| Crystal | Symmetry | Case | Theory | Remark | Result |
|---|---|---|---|---|---|
| C19H13IN2O2 | P2_1 | - | r2SCAN + SOC | - | VB spin splitting 31 meV; valence-band spin-splitting coefficient α 0.26 eV Å; conduction-band spin splitting 1 meV |
| Ti3Ru3GeSi2 | P-62m | - | DFT (PBEsol) | - | bulk modulus K 211 GPa |
| Na2Cr2PuS6 | C2/m | - | DFT (r2SCAN) | - | electron effective mass 3.40 mₑ |
| Sr2Cu2Zn3 | C2/m | - | DFT (r2SCAN) | - | interband ε2 at 3 eV 7.4; interband ε2 at 5 eV 3.8 |
| RbMnIO6 | P312 | - | DFT (r2SCAN) | - | cell volume per atom 15.6 Å³ per atom |
| ScAlO3 | - | (010) film, about 8 Å thick (on the ordered crystal's own axes), with Ga for the outermost Sc | HISS+SOC | - | computed Eg (direct) 5.628 eV |
| SrCdO2 | Pnma | - | DFT (r2SCAN) | - | bulk modulus K 106 GPa |
| Pd2In3Bi | Fmm2 | - | WC | doubtful: it includes the strain energy of another functional's geometry | ΔEf -0.37 eV atom⁻¹ |
| ordered AlP0.5Sb0.5 | P3m1 | +1.5% uniaxial strain along [11-20] | DFT (r2SCAN) | - | lowest zone-centre optic mode frequency (negative when imaginary) 75.56 cm-1; directionally averaged lattice thermal conductivity κL at room temperature 34.16 W/m·K; lattice thermal conductivity perpendicular to the c axis at room temperature 39.54 W/m·K; lattice thermal conductivity in the c direction at room temperature 23.41 W/m·K; isotropic average of the lattice thermal conductivity tensor at room temperature in the absence of isotopic disorder 34.98 W/m·K |
| RbK4I4Br | I4/m | - | r2SCAN+rVV10 | - | energy above hull (E_hull) 8 meV atom⁻¹; cohesive energy 2.93 eV atom⁻¹; mass density 3.24 g/cm³; spin-orbit-corrected formation energy per atom -1.734 eV atom⁻¹ |
| monoclinic CoGe (001)/hexagonal CdS (10-10) | - | - | r2SCAN+rVV10 | this method failed a lab check: work of separation | work of separation W_sep 1.65 J/m^2 |
| YMgScS4 | Imma | holes | HSE06 + SOC | - | peak τ-scaled power factor σS²/τ at room temperature 11 ×10¹⁰ W/(m K² s); peak τ-scaled power factor σS²/τ at 600 K 34 ×10¹⁰ W/(m K² s); peak τ-scaled power factor σS²/τ at 900 K 51 ×10¹⁰ W/(m K² s) |
| LaRuSn | C2/m | - | DFT (r2SCAN) | - | bulk modulus K 76 GPa |
| CsTl2PBr6 | R3m | - | r2SCAN+rVV10 | - | basal-plane hole effective mass 2.0 mₑ; effective mass of holes in the c direction 0.82 mₑ |
| PuV4N4 | I4/m | - | DFT (r2SCAN) | - | N(EF) including spin-orbit coupling 0.56 per eV per atom |
| MoRhPt2 | Pmm2 | - | DFT (r2SCAN) | - | plasma energy ħω_p 6.45 eV; root-mean-square Fermi velocity 5.84 ×10⁵ m/s; λ × ρ0 7.27 ×10⁻¹⁶ Ω m²; ħω_p,min 4.73 eV; maximum plasma energy ħω_p 8.11 eV; ρλ product along the best axis 4.80 ×10⁻¹⁶ Ω m² |